DFT results

At the r2SCAN level, B1 W4 Y1 [C2/m] shows a cell volume of 2375 Å³, a number of formula units Z of 24 and a volume per atom of 16.49 Å³. According to r2SCAN+U+rVV10, (NH4)2Mn3(P2O7)2·2H2O [P2_1/c] has a volume of the unit cell of 716.3 Å³ and a number of formula units Z of 2. At the PBE+U level, Fe3 Mn1 O16 P4 [Pm] shows a unit-cell volume of 287.0 Å³ and a number of formula units Z of 1. At the r2SCAN level, Br1 H1 K2 O1 [P2_1/m] shows a conventional cell volume of 229.4 Å³, a number of formula units Z of 2 and a volume per atom of 22.94 Å³. According to HSEsol+SOC, Ti2PtCuAl2 [P-6m2] has a conventional cell volume of 87.65 Å³ and a number of formula units Z of 1. According to PET-OMat-S (machine-learned potential), Au1 Mo1 V2 [P4/mmm] has a volume of the conventional unit cell (4 atoms) of 60.50 Å³ and a volume per atom of 15.13 Å³. According to PET-OMat-S (machine-learned potential), ordered Zr0.2Ti0.8N [I4/mmm] has a unit cell volume (20 atoms) of 204.5 Å³. At the MACE-MPA-0 (machine-learned potential) level, Ag1 Co1 La2 [P2_1/m] shows a volume of the unit cell (8 atoms) of 204.9 Å³ and a volume per atom of 25.61 Å³. At the PET-OMat-S (machine-learned potential) level, h-ZrRuP shows a unit cell volume of 138.1 Å³ and a number of formula units Z of 3. According to optPBE-vdW, Cu1 Eu2 Zn1 [R3m] has a volume of the conventional unit cell (hexagonal axes) of 343.6 Å³ and a number of atoms in the cell of 12. According to SevenNet-0 (machine-learned potential), Al3 As4 Cd4 Ga1 S4 [R3m] has a unit cell volume (hexagonal axes) of 1175 Å³ and a number of atoms in the cell of 48. At the HSE06 level, Ge2 Sn1 Te3 [Cm] shows a unit cell volume of 354.8 Å³ and a number of atoms in the cell of 12.